We ran r²SCAN+rVV10 on BHS2 (P21/c, #14) (NSP calculation) and found that its density is 1.77 g cm⁻³ and its E_coh per atom is 4.06 eV per atom. We ran r²SCAN+rVV10 on RbTaCl6 (C2/c) and found that its average volume per atom is 26.7 A^3/atom. When MgZnSi (F-43m) is calculated with r2SCAN, the net spin moment is 0.00 μB/atom. We ran PBEsol on rock-salt strontium monoselenide ((001)-plane biaxial strain: -3.6%) and found that its wavenumber of the lowest-lying optical phonon at the Brillouin zone centre (negative if imaginary) is 117.0 cm⁻¹, its average lattice thermal conductivity at 300 K is 20.65 W/(m K), its lattice thermal conductivity perpendicular to the c axis at 300 K is 24.35 W/(m K), its c-axis κ_lat at 300 K is 13.24 W/(m K) and its isotopically pure lattice thermal conductivity κ_pure at 300 K, averaged over x, y and z is 21.86 W/(m K).